Simulation summary

Sc-Ni-In compound Sc2NiIn [P4/mmm], (110) surface plane, 4.5 Å film by PBEsol+DMFT => electronic specific-heat coefficient γ 7.388 mJ/(mol K²)
NbO2 (niobium oxide) [R3m] by PBEsol+DMFT => electronic specific-heat coefficient γ 15.474 mJ/(mol K²)
Ta-Mn-Fe compound Ta3MnFe2 [P4/mmm] by PBEsol+DMFT => electronic specific-heat coefficient γ 37.488 mJ/(mol K²)
Ru-Ir-Co compound Ru2IrCo4 [Cm] by PBEsol+DMFT => electronic specific-heat coefficient γ 52.087 mJ/(mol K²)